First-principles data

BaAg2S2 [I41/amd] | r²SCAN+rVV10 | cell volume V (20 atoms): 522.4 Å³
WMo [Cmmm] | GGA-PBEsol | unit-cell volume (4 atoms): 62.06 Å³
K3PtIn [P-3m1] | r²SCAN | volume of the conventional unit cell: 471.6 Å³ | number of formula units Z: 2 | volume per atom: 47.16 Å³
LiLuS2 [R-3m] | HSE | unit cell volume (hexagonal axes, 12 atoms): 233.4 Å³